{"compound": "Cs2Cu3ZrF12", "space_group": "P21/m", "method": "DFT-r2SCAN", "remark": "the magnetic order is undecided", "magnetic moment [μB per formula unit]": 1.00}
{"compound": "CrTaNbC3", "space_group": "P3m1", "method": "DFT-PBE", "remark": "another spin order may be lower", "magnetic moment [μB per formula unit]": 1.65}
{"compound": "CsAsF6", "space_group": "R-3m", "method": "r2SCAN+rVV10", "magnetic moment [μB per formula unit]": 0.00}
{"compound": "Lu2TlC", "space_group": "P63/mmc", "method": "DFT-r2SCAN", "magnetic moment [μB per formula unit]": 0.00}